LDA run on ZrSi4C3Ge2 [R3m, No. 160] finished: unit cell volume (hexagonal axes, 30 atoms) = 411.3 Å³
LDA run on CaPdSiN [P4/nmm] finished: unit cell volume (Z = 2) = 121.0 Å³, volume per atom = 15.13 Å³
PBE run on RuTaAl2 [I4/mmm, No. 139] finished: unit cell volume = 123.8 Å³, number of atoms in the cell = 8, volume per atom = 15.47 Å³
CHGNet 0.3.0 (machine-learned potential) run on cubic Sr2Si [Fm-3m] finished: unit cell volume = 439.4 Å³, number of atoms in the cell = 12
r²SCAN run on InB5P3Sb3 [P3m1, No. 156] finished: unit cell volume (12 atoms) = 206.0 Å³
PBE+rVV10L run on L12 Pt3Zn [Pm-3m] finished: unit cell volume = 60.00 Å³, number of atoms in the cell = 4
r²SCAN run on Ag2GaS3 [Cc] finished: unit cell volume = 526.8 Å³, number of atoms in the cell = 24, volume per atom = 21.95 Å³
r²SCAN run on Ag8SF6 [R-3, No. 148] finished: unit cell volume (hexagonal axes, Z = 3) = 716.4 Å³
r²SCAN run on ZrRhPdCu [Pmmm] finished: unit cell volume = 60.38 Å³, number of formula units Z = 1
PBEsol run on diamond-cubic Ge [Fd-3m] finished: unit cell volume (8 atoms) = 183.2 Å³, volume per atom = 22.90 Å³
r2SCAN+U run on WO(PO4) [C2/c, No. 15] finished: unit cell volume (28 atoms) = 344.7 Å³, volume per atom = 12.31 Å³
r²SCAN run on TlNdS2 [R-3m, No. 166] finished: unit cell volume (hexagonal axes, Z = 3) = 338.3 Å³
CHGNet 0.3.0 (machine-learned potential) run on Cu4O3 [I4_1/amd, No. 141] finished: unit cell volume = 344.3 Å³, number of formula units Z = 4
MACE-MPA-0 (machine-learned potential) run on Ca3Ni7SiGe [R3m] finished: unit cell volume (hexagonal axes) = 549.0 Å³, number of formula units Z = 3
rev-vdW-DF2 run on GaS [P-62c, No. 190] finished: unit cell volume (Z = 28) = 1269 Å³
r²SCAN run on W finished: unit cell volume (2 atoms) = 31.92 Å³, volume per atom = 15.96 Å³
r²SCAN run on Ac5Ni2Pd2In [Cmcm, No. 63] finished: unit cell volume (Z = 4) = 1158 Å³, volume per atom = 28.95 Å³
SCAN run on PdCu4Bi [F-43m, No. 216] finished: unit cell volume = 343.5 Å³, number of atoms in the cell = 24
r²SCAN run on CaGaIrO6 [P-31c, No. 163] finished: unit cell volume = 225.4 Å³, number of formula units Z = 2
PBEsol run on Al3AsSb2 [P3m1, No. 156] finished: unit cell volume = 162.8 Å³, number of formula units Z = 1, volume per atom = 27.14 Å³
PBEsol run on FeN [I4/mmm] finished: unit cell volume = 32.32 Å³, number of atoms in the cell = 4
SevenNet-0 (machine-learned potential) run on TaCoNiSi2 [I-4m2, No. 119] (remark: doubtful: it relaxed to a cell whose proportions differ from the given one's by over 8%) finished: unit cell volume (10 atoms) = 129.0 Å³
PET-OMat-S (machine-learned potential) run on D024 TiPd3 [P6_3/mmc, No. 194] finished: unit cell volume (Z = 4) = 241.6 Å³
PBE run on Co3BeB4 [Pm, No. 6] finished: unit cell volume (8 atoms) = 61.12 Å³, volume per atom = 7.640 Å³